Cs2PdF5 (P4/mmm) by r²SCAN -> electron effective mass m* 0.77 m₀
CoYCa (Cmcm) by r²SCAN -> formation energy from the elements -0.04 eV/atom
Ni2In3 on AlGaN2(10-10) by r2SCAN with HSE06 band edges (remark: this method failed its lab check) -> φBn 2.16 eV, φBp 2.03 eV
RaPbF6 (R-3) by r²SCAN -> energy above the ground-state hull 0.0 meV per atom, crystal binding energy relative to isolated atoms 4.14 eV/atom, D_calc 7.14 g/cc, formation energy with SOC -2.908 eV/atom
Au2Mg4Sr (P4_2/mnm) by r²SCAN -> Mg quadrupolar coupling magnitude 5.19 MHz, highest pure quadrupole resonance frequency of magnesium 1.45 MHz
IrMgY2O6 (R3) by r2SCAN shifted to the HSE06 gap -> RI at 589 nm (polarization ⊥ c) 2.00, refractive index at 589 nm for light polarized along c 1.80
TlCu(CO3)(OH) (P63/m) by r2SCAN+U+rVV10 -> EFG Vzz (Tl) -13.5 ×10²¹ V/m², η of the EFG at Tl 0.02, EFG Vzz (Cu) -15.9 ×10²¹ V/m², η of the EFG at Cu 0.10, Cu quadrupolar coupling magnitude 84.8 MHz, highest pure quadrupole resonance frequency of copper 42.5 MHz
CoSbS3 (Pnma), at 300 K by r²SCAN -> κph 3.7 W/mK, phonon thermal conductivity of the isotopically pure crystal 3.7 W/mK, phonon thermal conductivity κph in grains of size 100 nm 2.8 W/mK, lattice thermal diffusivity αL 1.9 mm²/s, isochoric volumetric heat capacity 1.96 MJ/(m³ K), heat-capacity-weighted phonon–phonon linewidth in per cent of frequency 1.8
BiLuO4 (C2/c), at 600 K by r²SCAN -> cutoff frequency for 50% of the phonon heat transport 61 cm^-1, cutoff frequency for 90% of the phonon heat transport 324 cm^-1
CoFeSi (Pnma) by r2SCAN+DMFT at 600 K with a fixed double counting -> magnetic-ion PDOS normalized to the total DOS at the poorer DMFT gap edge (0 when the gap is absent or determined by a wide band) 0.00 %, average long-lived magnetic moment of the Fe atoms from DMFT 0.75 μB
Fe7Al2 (P-3m1) by r²SCAN -> D_calc 6.81 g/cc
MnMgGeO4 (Pnma) by r2SCAN+U -> theoretical minimum direct band gap 2.44 eV